HSE06 hybrid DFT run on tetragonal Al₂SbAs (P4̄m2) finished: calculated smallest direct band-gap energy Eg,dir = 1.33 eV, calculated band gap with SOC = 1.14 eV
r2SCAN meta-GGA run on V3B2 (P4/mbm), at 300 K finished: 50% thermal conductivity accumulation frequency = 165 cm⁻¹, 90% thermal conductivity accumulation frequency = 256 cm⁻¹
DFT (PBE) run on rock-salt LaP finished: formation energy from the elements = -1.59 eV atom⁻¹; vs observed: formation enthalpy = -72.2 kcal/mol, or -1.57 eV/atom (NaCl type)
r2SCAN + SOC run on orthorhombic NaLiPbBr₄ (Imma) finished: SOC-induced valence-band spin splitting = 0.00 meV, spin-splitting parameter α of the valence band = 0.00 eV Å, CB spin splitting = 0.00 meV, linear spin-splitting coefficient of the conduction band = 0.00 eV Å
AM05 run on hexagonal SrAuP (P6̄m2) finished: lowest ω_opt(Γ) (< 0 if imaginary) = 98.15 cm⁻¹
r2SCAN meta-GGA run on ZnGeAsP (I212121) finished: As rms displacement ⟨u²⟩^(1/2) per Cartesian component at 0 K = 4.0 pm, As rms displacement ⟨u²⟩^(1/2) per Cartesian component at 300 K = 8.3 pm
r2SCAN meta-GGA run on tetragonal Cs₄Pb₃F₁₀ (I4/mmm) finished: conduction-band effective mass = 0.64 m_e
PBEsol+DMFT run on ZrCoPt₂, (100)-oriented film, film thickness ca. 8 Å, Miller indices {110} referred to the underlying tetragonal lattice finished: largest long-lived d-shell local moment in the paramagnetic state = 1.794 Bohr magnetons, largest instantaneous d-shell magnetic moment = 1.940 Bohr magnetons
r2SCAN meta-GGA run on cubic BaCoIn₃ (Pm3̄m) finished: formation energy from the elements = -0.27 eV atom⁻¹
r2SCAN meta-GGA run on tetragonal PdCu₄Zn₁₅ (P4/mmm) finished: mean Bader charge on palladium atoms = -0.64 e, mean Bader charge on copper atoms = -0.19 e, mean Bader charge on zinc atoms = 0.09 e
DFT-LDA run on orthorhombic Ca₄SeTe₃ (Cmmm) finished: hole effective mass mh* harmonically averaged over directions = 0.308 m_e, Hill shear modulus = 29.98 GPa, isotropic Young's modulus in the Voigt–Reuss–Hill (VRH) scheme = 74.25 GPa, polycrystalline Poisson's ratio ν (Hill average) = 0.238, longitudinal wave velocity of the polycrystalline aggregate = 4.388 km/s
HSE06 hybrid DFT run on rhombohedral BaIrNiAg (R3m) finished: calculated band gap Eg = 0.00 eV
PET-OMat-S (machine-learned potential) run on monoclinic YMoN₃ (P2₁/m) finished: bulk modulus B = 118 GPa
r2SCAN + SOC run on rhombohedral CaCo₂Ga (R3̄m) finished: orbital moment μL of Co for spins parallel to the c axis = 0.061 Bohr magnetons, cobalt orbital moment m_orb for S ∥ a = 0.061 Bohr magnetons
r2SCAN meta-GGA run on Sr3Mg2Cu2P4 (P-3m1), at 300 K finished: median mean free path of heat carriers = 27 nm, v_median of heat-carrying phonons = 2.6 km/s, median lifetime of heat-carrying phonons = 9.5 ps
r2SCAN meta-GGA run on Ba6PtAu2In (R3) finished: resistivity–mean free path product along the worst axis = 56.6 ×10⁻¹⁶ Ω m²
r2SCAN meta-GGA run on B2 MnZn (Pm-3m) finished: Mn–Zn nearest-neighbor distance = 2.64 Å
r2SCAN+SOC run on tetragonal RuO₂ (P4₂/mnm) finished: mean density of states in a window of roughly ±0.2 eV centred on EF = 0.505 states/eV per atom
r2SCAN meta-GGA run on cubic Zr₄Ir₂N (Fd3̄m) (remark: has imaginary modes; without LO-TO splitting) finished: highest Γ-point phonon frequency = 475 cm⁻¹
r2SCAN meta-GGA run on tetragonal ZrNiRu₂B (P4/mmm) finished: ⟨ε2^inter⟩ (800–2500 nm) = 20
r2SCAN meta-GGA run on Mg3RhCu (Cmcm) finished: λ_dip (reflectance) = 550 nm, reflectance at the dip minimum = 53 %
r2SCAN+rVV10 run on monoclinic Tl₃NdDy₂Te₆ (C2/m) finished: conduction-band effective mass = 0.59 m_e
PET-MAD-S 1.6 (machine-learned potential) run on orthorhombic CoGe₂ (Cmce), +3% (100) biaxial strain finished: strain energy Es = 17.03 meV atom⁻¹, average in-plane stress (tensile positive) = 6.304 GPa
r2SCAN meta-GGA run on BaSrRh2In4 (Amm2) finished: resistivity–mean free path product along the worst axis = 30.4 ×10⁻¹⁶ Ω m²
r2SCAN meta-GGA run on La2Si (P-62m) finished: fractional change in magnetic moment per fractional change in volume = 5.79, bulk modulus = 41.6 GPa
r2SCAN+rVV10 run on alpha-SnSe (Pnma) finished: E above hull = 0.0 meV atom⁻¹, atomization energy per atom = 3.56 eV atom⁻¹, mass density = 6.04 g/cc, formation energy per atom including spin-orbit coupling = -0.469 eV atom⁻¹; vs observed: cohesive energy = 619 kJ/mol (heats of formation), density = 6.179 g/cm³, formation enthalpy = -88.6 kJ/mol
GW (G0W0@r2SCAN) run on orthorhombic Si₂ON₂ (Cmc2₁), start: r²SCAN finished: calculated band gap Eg = 7.71 eV
r2SCAN meta-GGA run on garnet Li₃Nd₃Te₂O₁₂ finished: volume = 12.4 Å^3/atom
r2SCAN meta-GGA run on monoclinic Cu₃Cr₄Ti₂Se₁₂ (C2/c) finished: net magnetization = 0.55 μB/atom
r2SCAN meta-GGA run on (110) orthorhombic ScGa₂ surface (Cmmm), outermost layer a half-occupied layer of Ga, subsurface Ga and Sc finished: work function φ = 4.33 eV
r2SCAN meta-GGA run on monoclinic Zn₂Si₂AsP₃ (C2) finished: formation energy from the elements = -0.37 eV atom⁻¹
r2SCAN+rVV10 run on C24H24N6O8S2Zn (P-1) finished: hole mass 15° off [101] = 1.4 m_e, hole mass 27° off [11̄0] = 3.4 m_e, hole mass 21° off [110] = 8.1 m_e